r²SCAN shifted to the HSE06 gap+SOC run on Zr2Ni2GaBi (space group I-42d) finished: theoretical absorption onset relative to the band gap = 0.28 eV, photon energy at which the direct absorption coefficient reaches 10 μm⁻¹ = 1.29 eV, direct-transition absorption coefficient α(589 nm) = 45 per μm, maximum theoretical PV efficiency for a 0.5-micrometer-thick absorber (direct absorption only) = 15.4 %
r²SCAN run on BaPd (space group Cmcm) finished: L* = 71, CIELAB a* (+ red, − green) = 0.00, color parameter b* = 4, C* value in CIELAB color space = 4
r²SCAN+rVV10 run on YOAt (space group P4/nmm) finished: E above hull = 0.0 meV/atom, crystal density = 7.02 g/cm3, formation energy with SOC = -2.836 eV per atom
r²SCAN run on YScO2 (space group R-3m) finished: crystal density = 5.52 g/cm3, energy relative to the most stable decomposition products = 160 meV/atom, atomization energy per atom = 6.52 eV per atom, DOS at the Fermi level = 0.23 per eV per atom
HSE06+SOC run on Na2PdP2O7 (space group C2/c), p-type transport (remark: The holes are so heavy that they may hop rather than move in bands, which the calculation assumes) finished: Seebeck coefficient α for a doping density of 1e+18/cm³ at 900 K = 813 μV K⁻¹, Seebeck coefficient α for a doping density of 1e+19/cm³ at 900 K = 615 μV K⁻¹, Seebeck coefficient α for a doping density of 1e+20/cm³ at 900 K = 416 μV K⁻¹, Seebeck coefficient α for a doping density of 1e+21/cm³ at 900 K = 215 μV K⁻¹
r²SCAN+rVV10 run on LaYTe2 (space group R3m) finished: Fermi-level density of states = 0.37 per eV per atom
r²SCAN+U run on WMoO4 (space group Cmmm) finished: E_f = -2.11 eV per atom
r²SCAN run on Zr2RhSi (space group Amm2) finished: L* = 80, CIELAB a* (+ red, − green) = -2, color parameter b* = 6, C* value in CIELAB color space = 7
r²SCAN run on Pd2In3 (space group P-3m1) finished: real part of the relative permittivity at 633 nm = -3.6, absorptive part ε_2 of the complex permittivity for 633 nm light = 22
DFT-LDA run on rock-salt TiN (space group Fm-3m) finished: bulk modulus B = 322 GPa; vs experiment: bulk modulus = 292 GPa
r²SCAN run on ZnAsP (space group I212121) finished: crystal density = 4.75 g/cm3, energy relative to the most stable decomposition products = 111 meV/atom, atomization energy per atom = 2.74 eV per atom
r²SCAN run on C14 Laves phase TmRu2 finished: resistivity–mean free path product along the worst axis = 14.4 ×10⁻¹⁶ Ω m², transport spin polarization P_t = 1 %
r²SCAN run on Ba3SrNb2O9 (space group P-3m1), (01-11) surface plane, top layer BaO, then Ba, from the bulk band edges finished: surface EA = 0.34 eV
r²SCAN run on Cu2CdSiSe3S (space group Cm), (11-2) surface plane, top layer Cu, then S, from the bulk band edges finished: E_vac − E_VBM = 5.17 eV
HSE run on CrVO3 (space group P-1) finished: theoretical direct band gap = 2.63 eV
r²SCAN run on CuCr2S4 (space group Fd-3m) finished: intraband plasma frequency = 1.69 eV, Fermi velocity v_F (rms) = 2.51 ×10⁵ m/s, ρ_0λ product = 47.6 ×10⁻¹⁶ Ω m², transport spin polarization P_t = 37 %
PET-OMAD-S (machine-learned potential) run on Sc8Zr2ZnHg (space group I4/mmm) finished: lowest ω_opt(Γ) (< 0 if imaginary) = 59.93 cm-1
GGA-PBEsol run on NbVF6 (space group I4/mmm), +0.5% uniaxial deformation along [110] finished: volume = 15.8 Å^3/atom
GW (G0W0@r²SCAN) run on SrGe2O5 (space group C2/c) finished: theoretical direct band gap = 5.21 eV, spectral weight of the quasiparticle peak at the VBM = 0.78, renormalisation factor Z at the conduction-band minimum = 0.84, theoretical band gap with SOC = 5.17 eV, theoretical direct band gap with SOC = 5.22 eV
r²SCAN+rVV10 run on RhTeAt (space group C2/m) finished: shortest Rh–Te distance = 2.59 Å, shortest Rh–At distance = 2.86 Å
DD-r²SCANH with spin-orbit coupling run on Ag2SeO4 (space group Fddd) finished: DD-r2SCANH minimum direct gap minus fundamental gap = 0.13 eV
r²SCAN run on ScHfIn (space group I4mm) finished: Fermi-level density of states = 0.64 per eV per atom
r²SCAN+rVV10 with HSE06 band edges run on PdSe2 on ZrS2 (remark: this method failed a lab check: barrier for holes) finished: valence band offset of ZrS2 with respect to PdSe2 = -0.909 eV
r²SCAN+U+rVV10 run on CeMnInCl6 (space group P-31c) finished: net spin moment = 0.67 Bohr magnetons per atom